First-principles data

MnNb4S8 (P63/mmc) by DFT-HSE06 -> calculated band gap 0.00 eV
Tl₃Ho₂TmSe₆ (C2/m) by r2SCAN+rVV10 shifted to the HSE06 gap -> long-wavelength refractive index 2.74, ε_inf 7.49, n(589 nm) 2.98, long-wavelength Δn 0.108, refractive-index anisotropy at 589 nm 0.140, lowest photon energy with direct absorption coefficient α_dir ≥ 1 μm⁻¹ 2.95 eV
RbHfF₅ (P2₁/c) by DFT-HSE06 -> calculated band gap 9.10 eV
Ta₀.₅₆Ti₀.₄₄O₂.₂₈ glass by r2SCAN+rVV10 (remark: a learned potential made the glass) -> Cahill minimum lattice thermal conductivity at 300 K 0.87 W/m-K, Cahill minimum lattice thermal conductivity κ_min at high temperature 0.95 W/m-K, speed of sound (longitudinal) 4.46 km/s, transverse elastic wave velocity 2.46 km/s
Cs₃In₂I₅Br₂ (I4/mmm) by r2SCAN+rVV10 -> bare plasma frequency ω_pl 2.40 eV, v_F,rms 8.07 ×10⁵ m/s, ρ_0 × λ 69.7 ×10⁻¹⁶ Ω m², lowest Drude plasma frequency 0.18 eV, maximum plasma frequency 2.93 eV, figure of merit ρλ along the optimal transport axis 46.6 ×10⁻¹⁶ Ω m²
Mo(100) on top of Ba₂ZrO₄(001) by r2SCAN+rVV10 (remark: this method failed a lab check: work of separation) -> work of separation 1.16 J/m2
TlAg₇Bi₈F₃₂ (P4/mmm) by r2SCAN0 -> density ρ 7.30 g/cc, signed distance to the hull of all other phases (positive above) 26 meV per atom
CaYCuTe₂Se (Cmcm) by r2SCAN+rVV10 -> density of states effective mass for electrons 0.68 m0, CB effective density of states at 300 K 1.4e+19 cm^-3, E_CB2 − E_CB1 0.33 eV, hole effective mass 0.56 m0, effective hole mass for density of states calculations 0.57 m0, 300 K effective density of valence-band states N_V 1.1e+19 cm^-3